First-principles data

r2SCAN meta-GGA run on monoclinic Li3NpSn2S6 in No. 12 finished: ρλ along the worst axis = 97.8 ×10⁻¹⁶ Ω m²
r²SCAN shifted to the HSE06 gap run on monoclinic YTeO4F in No. 12 finished: direct optical absorption onset E_onset at 1 μm⁻¹ = 4.85 eV, calculated absorption onset energy minus bandgap = 0.02 eV, direct optical absorption onset E_onset at 10 μm⁻¹ = 5.29 eV, direct-transition absorption coefficient α(589 nm) = 0.00 per μm, ideal solar conversion efficiency of a 0.5 micron thick PV cell without phonon-assisted absorption = 0.0 %
r²SCAN+rVV10 run on Cs2Cd2Te2S in C2/m finished: 11 component of the elastic stiffness tensor in Voigt notation = 42.0 GPa, 12 component of the elastic stiffness tensor in Voigt notation = 9.0 GPa, 13 component of the elastic stiffness tensor in Voigt notation = 10.2 GPa, 22 component of the elastic stiffness tensor in Voigt notation = 43.6 GPa, 23 component of the elastic stiffness tensor in Voigt notation = 19.4 GPa, 33 component of the elastic stiffness tensor in Voigt notation = 31.4 GPa
HSE06 hybrid DFT run on cubic NbFe5 in No. 216, under 6 GPa finished: calculated band gap = 0.00 eV